## I (298 K)
Experimental results
heat capacity: 3.3 k_B per atom